Calculated properties

Crystal  Space group  Functional  Result
Ca2Au5Si3  Cmc2_1  r2SCAN meta-GGA  ρλ figure of merit along the worst transport axis 47.0 ×10⁻¹⁶ Ω m²
magnesium hexafluorostannate  R-3  DFT (PBEsol)  lowest ω_opt(Γ) (< 0 if imaginary) 87.43 1/cm; direction-averaged optical dielectric constant 2.085; mean long-wavelength refractive index 1.444; optical birefringence (extraordinary minus ordinary) 0.003
WRu5Si4  P4/mmm  HSE06 hybrid DFT  computed band gap 0.00 eV
C12H14N4O5  P-1  r2SCAN+rVV10  electron band mass 15.00 mₑ